Computed values

Within HSE06, Sm3Os2O10 [P-1] (remark: 4f moments left out) is found to have a maximum absolute local magnetic moment on Os (atomic-sphere integration) of 0.66 μ_B and a maximum absolute local magnetic moment on O (atomic-sphere integration) of 0.10 μ_B.
Experimentally, Mo2S3 (P21/m) has a formation enthalpy of -0.8439 eV/atom. molybdenum(III) sulfide (Mo2S3) [P21/m] was studied in LAK, where its ΔHf equals -0.79 eV atom⁻¹.
Within HSE06+D3(BJ), a Rh_In center (site 2 of 2) in ε-indium(II) selenide (substitution level 1/16) (remark: doubtful) is found to have a net spin magnetic moment per cell of 0.500 μ_B and a largest local magnetic moment (spin contribution) of 0.328 μ_B.
Within DD-RSH-CAM with spin-orbit coupling, In5As3Se3 [Pmm2] is found to have a calculated band gap of 1.03 eV.